crystal  symmetry  method  result
beta-MgCl2  P-3m1  PBE+D3(BJ)  unit cell volume 66.39 Å³; number of atoms in the cell 3
Cu6AuAl  P-6m2  r2SCAN  unit cell volume 101.0 Å³; number of formula units Z 1
tetragonal ScAu2  I4/mmm  CHGNet 0.3.0 (machine-learned potential)  unit cell volume (Z = 2) 114.7 Å³
half-Heusler ZrCoSb  -  PET-OMat-S (machine-learned potential)  unit cell volume 226.4 Å³; number of formula units Z 4; volume per atom 18.87 Å³